Simulation summary

| Crystal | Space group | Method | Remark | Result | experiment |
|---|---|---|---|---|---|
| VTcTe | F-43m | r2SCAN+rVV10 | - | density 8.35 g/cm³; energy above competing phases 353 meV/atom; cohesive energy 4.78 eV/atom | - |
| Ba-Pd-Sn compound Ba$_2$Pd$_2$Sn | Immm | r2SCAN+rVV10 | - | density 7.31 g/cm³; energy above competing phases 53 meV/atom; cohesive energy 4.08 eV/atom; states at Fermi level 0.54 per eV per atom | - |
| ZnCu$_2$GeTe$_2$S$_2$ | P1 | r2SCAN+rVV10 | - | density 5.46 g/cm³; energy above competing phases 54 meV/atom; cohesive energy 3.48 eV/atom | - |
| Ru$_2$La$_2$BaGe$_2$O | P4/nmm | DFT-r2SCAN | - | density 7.22 g/cm³; cohesive energy 5.35 eV/atom; states at Fermi level 0.605 per eV per atom | - |
| silver | I$\bar{4}$3d | DFT-r2SCAN | - | density 10.23 g/cm³; energy above competing phases 32 meV/atom; cohesive energy 2.84 eV/atom; states at Fermi level 0.31 per eV per atom | Ag (Fm-3m): cohesive energy 284 kJ/mol; Ag (cubic close-packed, Fm-3m): density 10.5 g/cm³ |
| a-Ge$_{14}$Sb$_{22}$Se$_{64}$ | - | r2SCAN+rVV10 | a learned potential made the glass | density 4.68 g/cm³ | - |
| lanthanum yttrium iridium oxide LaYIrO$_5$ | C2/m | DFT-r2SCAN | - | density 7.35 g/cm³; energy above competing phases 27 meV/atom; cohesive energy 6.40 eV/atom | - |
| Ge$_2$WO$_5$ | Immm | DFT-r2SCAN | - | density 4.68 g/cm³; energy above competing phases 267 meV/atom; cohesive energy 5.32 eV/atom | - |
| La-Pt-Sn compound La$_3$PtSn$_3$ | C2/m | DFT-r2SCAN | - | density 7.96 g/cm³; energy above competing phases 19 meV/atom; cohesive energy 4.90 eV/atom; states at Fermi level 0.52 per eV per atom | - |
| potassium cerium copper telluride KCeCuTe$_4$ | P4/nmm | r2SCAN+rVV10 | - | density 6.05 g/cm³ | - |
| molybdenum platinum telluride MoPt$_2$Te$_6$ | C2/m | r2SCAN+rVV10 | - | density 8.778 g/cm³; mean distance to the nearest neighbour 2.713 Å; lattice constant a 20.95 Å; lattice constant b 4.027 Å; lattice constant c 5.612 Å; β of the conventional cell 90.21 ° | - |
| magnesium palladium fluoride MgPdF$_6$ | R$\bar{3}$ | DFT-r2SCAN | - | density 4.24 g/cm³; energy above competing phases -69 meV/atom; cohesive energy 3.74 eV/atom | density 4.21 g/cm³ (LiSbF6 type, X-ray) |